Simulation summary

## AsB3N2 (space group C222)
HSE results
calculated minimum vertical band gap: 1.634 eV

## BeCdGeOS3 (space group P1)
HSE results
calculated minimum vertical band gap: 3.118 eV

## O3PdSr (space group P63mc)
DSH results
calculated minimum vertical band gap: 4.973 eV

## BaScTe2F (space group P4/mmm)
r²SCAN0+SOC results
calculated minimum vertical band gap: 1.717 eV

## Mg4STe3 (space group P3m1)
GAM results
calculated minimum vertical band gap: 1.813 eV

## AgO2Sc (space group P63/mmc)
GW (G0W0@PBE) results
calculated minimum vertical band gap: 4.003 eV

## C12H4N2S2 (space group P-1)
r²SCAN+D3(BJ) results
calculated minimum vertical band gap: 0.506 eV

## antifluorite K2O
HSE results
calculated minimum vertical band gap: 3.650 eV

## Al2N4ScY (space group R3m), biaxial ε∥ = -1.6%, (10-10) plane
GGA-PBEsol results
calculated minimum vertical band gap: 1.105 eV

## CsNO2 (space group Cm)
HSE results
calculated minimum vertical band gap: 4.748 eV

## C6H18SSi2 (space group C2/c), at 6 GPa
PBEsol+D3(BJ) results
calculated minimum vertical band gap: 4.789 eV

## GeSi7 (space group P-4m2), +1.5% biaxial strain in the (001) plane
PBEsol0 results
calculated minimum vertical band gap: 1.657 eV

## Ga2Se2Te (space group I41md), -2% uniaxial strain along [001]
r²SCAN results
calculated minimum vertical band gap: 2.251 eV

## Cl6HgRbTl (space group P312), in the CsHgTlCl6 lattice
HSE12s results
calculated minimum vertical band gap: 3.492 eV

## BaBiMg2Sb (space group P3m1), in the SrMg2SbBi lattice
GLLB-SC results
calculated minimum vertical band gap: 2.130 eV

## MgPb2S3 (space group Immm)
BLYP results
calculated minimum vertical band gap: 1.531 eV